[DFT (r2SCAN)] Al3 Pd2 Sr2 [C2/m, No. 12]: Vzz(Sr) = -9.53 ×10²¹ V/m², Sr-site field-gradient asymmetry parameter = 0.60, magnitude of the Sr quadrupole coupling constant = 70.3 MHz, maximum strontium nuclear quadrupole resonance (NQR) frequency = 11.4 MHz, Vzz(Pd) = 8.79 ×10²¹ V/m², Pd-site field-gradient asymmetry parameter = 0.64
[revTPSS] Rh5 W1 [Cmmm, No. 65]: E_f = -0.20 eV/atom
[r2SCAN with HSE06 band edges] AgHg2BS4 [Pmn21], B vacancy (remark: further charges may be stable): E(1−/1+) - E_VBM = 0.98 eV, E_CBM - E(1−/1+) = 0.66 eV, E(3−/1−) - E_VBM = 1.32 eV, E_CBM - E(3−/1−) = 0.32 eV
[DFT (r2SCAN)] Ru2 Ti1 V1 [Fm-3m, No. 225]: mean atomic volume = 13.9 Å³ per atom
[DFT (r2SCAN)] Ag4 Au3 Ga2 [C2/m, No. 12]: Ag 4d projected DOS at the Fermi level (states/eV per Ag atom) = 0.049, Au 5d projected DOS at the Fermi level (states/eV per Au atom) = 0.071, Ga 4s projected DOS at the Fermi level (states/eV per Ga atom) = 0.12, Ga 4p projected DOS at the Fermi level (states/eV per Ga atom) = 0.42
[DFT (r2SCAN)] Mn1 O1 Sb1 Sm1 [P4/nmm, No. 129], 121Sb nuclear gamma resonance (NGR) spectrum: antimony isomer shift referenced to InSb = 1.26 mm/s, Sb quadrupole interaction eQV_zz = 1.53 mm/s, Vzz(Sb) = -3.49 ×10²¹ V/m², Sb-site field-gradient asymmetry parameter = 0.00
[DFT (r2SCAN)] Sc5GaS4 [I4/m]: elastic shear modulus = 64 GPa, tensile modulus = 156 GPa
[DFT (r2SCAN)] Chevrel-phase NaMo6Se8: worst-axis ρ0λ = 72.8 ×10⁻¹⁶ Ω m²